DFT results

With r²SCAN, we obtain for Th3P4 [I-43d] (at 600 K) a cubic forces at classical thermal displacements percent of harmonic of 20, a four phonon percent of heat carrying phonons scattering of 8 and a tunnelling percent of conductivity of 10. With r²SCAN, we obtain for α-quartz BeF2 [P3121] (at 300 K) a cubic forces at classical thermal displacements percent of harmonic of 17. With r2SCAN+rVV10, we obtain for BaMg2P2 [P-3m1] (at 300 K) a cubic forces at classical thermal displacements percent of harmonic of 18, a four phonon percent of heat carrying phonons scattering of 4 and a tunnelling percent of conductivity of 1. Calculations on CuTi2O2(PO4)2 [P21/c] (at 600 K) with r²SCAN yield a cubic forces at classical thermal displacements percent of harmonic of 19, a four phonon percent of heat carrying phonons scattering of 27 and a tunnelling percent of conductivity of 41. With r2SCAN+rVV10, we obtain for MgSb2Te4 [R-3m] (at 300 K) a cubic forces at classical thermal displacements percent of harmonic of 23, a four phonon percent of heat carrying phonons scattering of 9 and a tunnelling percent of conductivity of 10. Calculations on BiFeO3 [C2/c] (at 300 K) with r2SCAN+U yield a cubic forces at classical thermal displacements percent of harmonic of 15, a four phonon percent of heat carrying phonons scattering of 19 and a tunnelling percent of conductivity of 31. Calculations on PdCrTiO6 [P42nm] (at 300 K) with r²SCAN yield a cubic forces at classical thermal displacements percent of harmonic of 13, a four phonon percent of heat carrying phonons scattering of 12 and a tunnelling percent of conductivity of 14. Calculations on inverse spinel MgGa2O4 [Imma] (at 600 K) with r²SCAN yield a cubic forces at classical thermal displacements percent of harmonic of 22, a four phonon percent of heat carrying phonons scattering of 6 and a tunnelling percent of conductivity of 5. With r²SCAN, we obtain for Mg3RuO6 [R-3] (at 300 K) a cubic forces at classical thermal displacements percent of harmonic of 17, a four phonon percent of heat carrying phonons scattering of 7 and a tunnelling percent of conductivity of 22. With r²SCAN, we obtain for antiperovskite Mg3BiN (at 600 K) a cubic forces at classical thermal displacements percent of harmonic of 21, a four phonon percent of heat carrying phonons scattering of 12 and a tunnelling percent of conductivity of 11. Calculations on Y2VO4(PO4) [I-4m2] (at 300 K) with r²SCAN yield a cubic forces at classical thermal displacements percent of harmonic of 13, a four phonon percent of heat carrying phonons scattering of 6 and a tunnelling percent of conductivity of 4. Calculations on InS [R-3m] (at 300 K) with r2SCAN+rVV10 yield a cubic forces at classical thermal displacements percent of harmonic of 19, a four phonon percent of heat carrying phonons scattering of 14 and a tunnelling percent of conductivity of 0.00. With r2SCAN+U, we obtain for Cu2NiSiO5 [C2/m] (at 300 K) a cubic forces at classical thermal displacements percent of harmonic of 15, a four phonon percent of heat carrying phonons scattering of 16 and a tunnelling percent of conductivity of 8. With r²SCAN, we obtain for Ca2TaN3 [Cmc21] (at 600 K) a cubic forces at classical thermal displacements percent of harmonic of 20, a four phonon percent of heat carrying phonons scattering of 6 and a tunnelling percent of conductivity of 5. Calculations on ZnMnInS4 [Imma] (at 600 K) with r²SCAN yield a cubic forces at classical thermal displacements percent of harmonic of 28, a four phonon percent of heat carrying phonons scattering of 14 and a tunnelling percent of conductivity of 15. Calculations on BaC4O4 [I4/mcm] (at 600 K) with r²SCAN yield a cubic forces at classical thermal displacements percent of harmonic of 18.